First-principles data

Within r2SCAN+rVV10, In₂Ta₃Se₆ [P-6m2, no. 187] is found to have a resistivity times mean free path along worst axis of 103 ×10⁻¹⁶ Ω m².

Within rVV10, C₆H₆INO [P2₁, no. 4] (at 0.5 GPa) is found to have a hole mass (harmonic mean over directions) of 1.445 m_e.

Within r2SCAN, Sr₃Au₄Al₂ [C2/m, no. 12] is found to have a wavelength (dip in reflectance) of 490 nm and a reflectance (dip in reflectance) of 51 %.

Cs₂SiH₆ [Fm-3m, no. 225] was studied in PET-OMAD-S (machine-learned potential) (remark: without LO-TO splitting), where its highest zone-center phonon frequency equals 1733 cm⁻¹.